First-principles data

| crystal | method | remark | result |
|---|---|---|---|
| KNbO3/AgNbO3 on GdScO3(001) | a dielectric-dependent hybrid with spin–orbit coupling | this method failed a lab check: barrier for electrons | CBO (AgNbO3 relative to KNbO3) 0.053 eV |
| MgSTe (68.75% Te)/CdSTe (68.75% Te) interface (substrate: MgS0.3125Te0.6875(001)) | HSE06 with spin–orbit coupling | - | CBO (CdS0.3125Te0.6875 relative to MgS0.3125Te0.6875) -1.166 eV; VBO (MgS0.3125Te0.6875 relative to CdS0.3125Te0.6875) -0.472 eV; theoretical band gap E_g of MgS0.3125Te0.6875 2.741 eV; theoretical band gap E_g of CdS0.3125Te0.6875 1.103 eV |
| InGaP (18.75% In)/SiGe (90.625% Ge) interface (substrate: In0.125Ga0.875P(110)) | HSE06 with spin–orbit coupling | this method failed a lab check: barrier for electrons | CBO (Si0.09375Ge0.90625 relative to In0.1875Ga0.8125P) -0.465 eV |
| CdSTe (75% Te)/cadmium telluride interface (substrate: CdTe(110)) | HSE06 with spin–orbit coupling | - | CBO (CdTe relative to CdS0.25Te0.75) 0.395 eV; VBO (CdS0.25Te0.75 relative to CdTe) -0.089 eV; theoretical band gap E_g of CdS0.25Te0.75 0.961 eV; theoretical band gap E_g of CdTe 1.266 eV |